First-principles data

WZn2Ag (P4/mmm)
functional: PBEsol
cell volume V: 58.94 Å³
number of formula units Z: 1